LDA predicts that monoclinic SiF<sub>4</sub> [C2/c] has a volume of the unit cell of 242.4 Å³, a number of formula units Z of 4 and a volume per atom of 12.12 Å³. GGA-PBEsol gives tetragonal Zr<sub>4</sub>Cu [I4/mmm] a volume of the unit cell of 199.9 Å³, a number of formula units Z of 2 and a volume per atom of 19.99 Å³. PET-MAD-S 1.6 (machine-learned potential) gives Ba2Sr2SSe3 [Pmmm] a unit cell volume of 263.7 Å³ and a number of formula units Z of 1. SevenNet-0 (machine-learned potential) predicts that monoclinic LaFeGe<sub>2</sub> [P2<sub>1</sub>/m] has a volume of the conventional unit cell of 159.2 Å³ and a number of atoms in the cell of 8. r2SCAN+D3(BJ) predicts that rhombohedral V<sub>4</sub>SeS<sub>7</sub> [R3m] has a cell volume V (hexagonal axes) of 654.7 Å³ and a number of atoms in the cell of 36. r2SCAN+rVV10 predicts that rhombohedral Pb<sub>3</sub>(AsO<sub>4</sub>)Br<sub>3</sub> [R3m] has a unit cell volume (hexagonal axes, 33 atoms) of 854.7 Å³. r²SCAN gives tetragonal ErOF [P4/nmm] a cell volume V of 68.50 Å³, a number of atoms in the cell of 6 and a volume per atom of 11.42 Å³. r²SCAN predicts that SrIrCu3 [Cmcm] has a unit cell volume (Z = 4) of 341.0 Å³ and a volume per atom of 17.05 Å³. r²SCAN gives monoclinic CaCu<sub>2</sub>GaF<sub>8</sub> [C2/m] a cell volume V of 306.2 Å³ and a number of formula units Z of 2. GGA-PBE gives tetragonal SrCa<sub>2</sub>FeTe<sub>4</sub>Cl [I4/mcm] a cell volume V of 1080 Å³ and a number of formula units Z of 4. r²SCAN gives monoclinic Fe<sub>3</sub>Co [P2<sub>1</sub>/m] a unit cell volume (Z = 2) of 92.00 Å³ and a volume per atom of 11.50 Å³. PW91 gives SnO2 [P6222] a cell volume V of 209.1 Å³, a number of formula units Z of 3 and a volume per atom of 23.24 Å³. GGA-PBE predicts that cubic TlCl [Fm-3m] has a conventional cell volume (Z = 4) of 277.3 Å³. HSEsol gives monoclinic Hg<sub>7</sub>Zn<sub>24</sub>SnSe<sub>32</sub> [Cm] a unit cell volume of 3058 Å³ and a number of atoms in the cell of 128. HSE predicts that orthorhombic Tl<sub>2</sub>LiAgI<sub>2</sub>Cl<sub>2</sub> [Pmm2] has a cell volume V (8 atoms) of 264.4 Å³. r²SCAN gives tetragonal InAl<sub>4</sub>N<sub>2</sub>As<sub>3</sub> [I-4m2] a volume of the unit cell (20 atoms) of 353.7 Å³.